DFT results

HfO$_2$ (Pca2$_1$, no. 29), $\mathrm{Sr_{Hf}}$-$\mathrm{Mg_{Hf}}$ complex by HSE (remark: the host may rearrange around Mg_Hf–Sr_Hf(-2)) → metastable E(2-/-) - E$_{VBM}$ 1.11 eV, metastable E$_{CBM}$ - E(2-/-) 4.98 eV, metastable E(3-/2-) - E$_{VBM}$ 2.24 eV, metastable E$_{CBM}$ - E(3-/2-) 3.84 eV
HfZrO4 (Pc), Al on Hf's site next to Si on Hf's site, an ordered alloy by r²SCAN (remark: some electrons of Al_Hf–Si_Hf(-3) may be the host's own) → metastable E(3-/2-) - E$_{VBM}$ 4.07 eV